First-principles data

PBEsol+DMFT gives orthorhombic TiPt4Al [Cmmm] (ε_biax = +2% in the (001) plane) a Sommerfeld coefficient γ of 6.264 mJ/(mol K²).

PBEsol+DMFT predicts that cubic Fe3Mo [Pm-3n] (at the lattice parameters of CrFe3) has a Sommerfeld coefficient γ of 42.04 mJ/(mol K²).

PBEsol+DMFT predicts that the (11-20) surface of CoNiCu2 [P3m1] (3.7 Å film) has a Sommerfeld coefficient γ of 97.52 mJ/(mol K²).

PBEsol+DMFT predicts that CrFe3 [Pm-3n] has a Sommerfeld coefficient γ of 61.32 mJ/(mol K²).

PBEsol+DMFT predicts that MgMoAu2 [P4/mmm] has a Sommerfeld coefficient γ of 5.804 mJ/(mol K²).

PBEsol+DMFT gives the (010) surface of IrRhAl4 [C2/m] (3.6 Å film) a Sommerfeld coefficient γ of 4.002 mJ/(mol K²).

PBEsol+DMFT predicts that trigonal NiZn2 [P-3m1] has a Sommerfeld coefficient γ of 4.800 mJ/(mol K²).

PBEsol+DMFT gives CoPt3 [Pm-3m] (-1% biaxial strain in the (110) plane) a Sommerfeld coefficient γ of 69.24 mJ/(mol K²).